Simulation summary

1. hafnium zirconium nitride (Hf2ZrN4) (Cmcm, #63): r²SCAN + SOC (remark: The undoped crystal's own electrons and holes change the coefficient by 10 μV/K or more up to 10¹⁸ per cm³ at 300 K, up to 10¹⁹ at 600 K and up to 10²⁰ at 900 K, and the second set's often at heavier doping and lower temperature too. Those values, of which some even have their sign reversed, hang on the gap, and on giving electrons and holes the same relaxation time. r2SCAN usually makes a gap too narrow. HSE06 gives these bands a gap of 0.72 eV) undoped conductivity over relaxation time (300 K) 0.019 ×10¹⁸ per Ω m s, undoped conductivity over relaxation time (600 K) 0.55 ×10¹⁸ per Ω m s, undoped conductivity over relaxation time (900 K) 2.1 ×10¹⁸ per Ω m s
2. La4MnOS6 (P63mc, #186): r²SCAN bulk over shear modulus 2.46, longitudinal sound speed 4.72 km/s, transverse sound speed 2.42 km/s, mean sound speed 2.72 km/s, Debye temperature 287 K, minimum lattice thermal conductivity 0.67 W/(m K)
3. B6P (boron subphosphide) (R-3m, #166), p-type transport: HSE06 + SOC highest power factor over relaxation time (300 K) 25 ×10¹⁰ W/(m K² s), highest power factor over relaxation time (600 K) 62 ×10¹⁰ W/(m K² s), highest power factor over relaxation time (900 K) 97 ×10¹⁰ W/(m K² s)
4. film of C2/c Y2MoO6 (100) on R-3m NaErS2 (10-14): r²SCAN+rVV10 work of separation 0.92 J/m², shortest distance across 2.25 Å, interface dipole -0.06 eV
5. CaH2P2O7 (calcium dihydrogen diphosphate) (C2/c, #15), O-site N (N_{O}), 4e (0, 0.53, 0.25): r²SCAN with HSE06 band edges zero phonon line (electron capture at charge 0) 4.98 eV, relaxation energy (electron capture at charge 0) 1.73 eV, mean phonon energy (electron capture at charge 0) 106 meV, lower bound on the Huang Rhys factor (electron capture at charge 0) 16.3, classical barrier to nonradiative capture (electron capture at charge 0) 1.52 eV, emission peak if radiative (electron capture at charge 0) 3.24 eV
6. cesium manganese zirconium sulfide (CsMnZrS3) (Cmcm, #63): r²SCAN+rVV10 states at the Fermi level per eV per atom of its element (Mn 3d) 0.29, states at the Fermi level per eV per atom of its element (Zr 4d) 0.76, states at the Fermi level per eV per atom of its element (S 3p) 0.049
7. sodium cerium uranium selenide (Na2CeUSe4) (P2/m, #10): r²SCAN+rVV10 nearest neighbours (U–Se) 2.95 Å, nearest neighbours (Ce–Se) 2.98 Å, nearest neighbours (Na–Se) 3.03 Å
8. PrPd2Si (Pnma): r²SCAN states at the Fermi level 0.41 per eV per atom
9. CuAlCOCl4 (P-1, #2), conduction-band electrons: HSE06 + SOC (remark: The electrons are so heavy that they may hop rather than move in bands, which the calculation assumes) Seebeck coefficient at 300 K (doping 1e+18 per cm³) -766 μV/K, Seebeck coefficient at 300 K (doping 1e+19 per cm³) -567 μV/K, Seebeck coefficient at 300 K (doping 1e+20 per cm³) -369 μV/K, Seebeck coefficient at 300 K (doping 1e+21 per cm³) -173 μV/K
10. Mn-Co-In compound MnCo2In4 (P4/mmm, #123): r²SCAN density 8.24 g/cm³, cohesive energy 3.13 eV/atom, states at Fermi level 0.25 per eV per atom
11. platinum tin germanide (Pt2SnGe2) (C2/m, #12): r²SCAN electrons per atom (filled shells, Pt 5d) 9.0, band centre from the Fermi level (filled shells, Pt 5d) -4.11 eV, electrons per atom (filled shells, Sn 5s) 1.6, band centre from the Fermi level (filled shells, Sn 5s) -7.49 eV, electrons per atom (filled shells, Sn 5p) 2.5, band centre from the Fermi level (filled shells, Sn 5p) -3.57 eV
12. In4GeTe5 (I4/m, #87): r²SCAN+rVV10 net magnetic moment 0.00 μB per atom
13. Bi4Si3O12 (I-43d): r²SCANh elastic constant C33 144 GPa, elastic constant C44 54.9 GPa, elastic constant C66 54.9 GPa
14. (11-20) ordered Cd0.5Hg0.5S0.25Se0.75 surface (P3m1, #156), 8.6 Å slab: HSE theoretical smallest direct gap 1.994 eV
15. film of Cmc21 Rb2Se3 (010) on Fm-3m NaCl (100): r²SCAN+rVV10 work of separation 0.295 J/m², shortest distance across 3.11 Å, interface dipole -0.820 eV
16. Sc2Al2B3N7 (Imm2, #44): r²SCAN+rVV10 hole mass (harmonic mean over directions) 1.432 m_e
17. Sr3SeTe2 (P-3m1): r²SCAN volume 35.3 Å³ per atom
18. MoReS3Te (P3m1): HSE06+D3(BJ) bulk modulus 77 GPa
19. CaRu2GaP (I4mm): r²SCAN interband ε2 (3 eV) 11, interband ε2 (5 eV) 6.4
20. Cr2N (dichromium nitride) (I41/amd, #141): vdW-DF3-opt2 theoretical band gap 0.00 eV [expt.: Cr2N (P-31m): band gap 0 eV (metallic, no gap)]
21. In3BiSe (P21/m), (010) surface, 8.9 Å film: HSE surface electron affinity 4.00 eV
22. (10-1) V2P4S13 surface (P-1, #2), terminated by 7 S, with 2 S beneath, from the bulk band edges: r²SCAN+rVV10 surface electron affinity 4.95 eV
23. Sc-Rh-Au compound ScRhAu2 (I4/mmm, #139): GGA-PBEsol formation energy -0.66 eV per atom
24. cesium lead chromium bromide (CsPb2CrBr8) (P-1, #2): r²SCAN+U+rVV10 electrons per atom (filled shells, Cs 5p) 6.0, band centre from the valence band top (filled shells, Cs 5p) -6.80 eV, electrons per atom (filled shells, Pb 6s) 2.0, band centre from the valence band top (filled shells, Pb 6s) -6.43 eV, electrons per atom (filled shells, Pb 6p) 1.4, electrons per atom (filled shells, Cr 3d) 4.5
25. La-Mg-Al compound LaMg2Al (F-43m, #216): r²SCAN plasma frequency 3.32 eV, rms Fermi velocity 6.19 ×10⁵ m/s, resistivity times mean free path 29.1 ×10⁻¹⁶ Ω m²
26. Nb-In compound Nb5In2 (C2/m, #12): r²SCAN interband ε2 (0.5 eV) 77, interband ε2 (0.75 eV) 59, interband ε2 (1 eV) 46, interband ε2 (1.25 eV) 37, interband ε2 (1.5 eV) 31, interband ε2 (2 eV) 24
27. Sc-Bi compound Sc2Bi (P4/nmm, #129), (001) slab: r²SCAN+rVV10 work function 3.03 eV
28. Ca3AlO (Pm-3m), (100) surface, ending in Ca2O over CaAl: r²SCAN work function 2.58 eV
29. CoV(PO4)2 (P21/m): r²SCAN+U shear modulus 49.4 GPa, Young's modulus 117 GPa, Poisson ratio 0.19, density 3.62 g/cm³, hydrostatic bulk modulus 58.9 GPa, universal anisotropy index 0.55
30. lanthanum nickel aluminum germanide (La2Ni4AlGe3) (P-4m2, #115): r²SCAN field gradient Vzz (La) 5.44 ×10²¹ V/m², field gradient's asymmetry (La) 0.58, quadrupole coupling size (La) 27.1 MHz, highest NQR line (La) 5.60 MHz, field gradient Vzz (Al) -1.90 ×10²¹ V/m², field gradient's asymmetry (Al) 0.00
31. double perovskite NaCa2IO6, 600 K: r²SCAN median free path (heat carriers) 9.0 nm, median speed (heat carriers) 3.1 km/s, median lifetime (heat carriers) 2.4 ps
32. Y(CN2)F (P21/m, #11), F-on-N antisite defect (F_{N}), 2e (0.14, 0.25, 0.88): r²SCAN with HSE06 band edges (remark: further charges may be stable) transition level above valence band (+2/0) 0.83 eV, transition level below conduction band (+2/0) 3.73 eV